formula & space group & method & result \\
\hline
LiInSi2O6 & C2/c & r2SCAN meta-GGA & cell volume V (40 atoms) 450.8 Å³; volume per atom 11.27 Å³ \\
GeSn$_{2}$N$_{4}$ & P2$_{1}$/m & DFT (PBE) & cell volume V 218.8 Å³; number of atoms in the cell 14 \\
Li$_{4}$SrBi$_{2}$ & C2/m & MACE-MPA-0 (machine-learned potential) & cell volume V (14 atoms) 342.0 Å³ \\
ZnGe$_{13}$Si$_{17}$P & Pm & r2SCAN meta-GGA & cell volume V (Z = 1) 675.2 Å³; volume per atom 21.10 Å³ \\
ScZrCu$_{2}$ & P4mm & DFT (PBEsol) & cell volume V 66.87 Å³; number of formula units Z 1 \\
CaZnF$_{2}$I$_{2}$ & R$\bar{3}$m & PET-OMat-S (machine-learned potential) & cell volume V (hexagonal axes, Z = 3) 631.1 Å³ \\
La$_{2}$W$_{3}$O$_{12}$ & C2/c & r2SCAN meta-GGA & cell volume V 1034 Å³; number of atoms in the cell 68 \\
K2Dy4Cu4S9 & C2/m & DFT (PBE) & cell volume V (Z = 2) 817.4 Å³; volume per atom 21.51 Å³ \\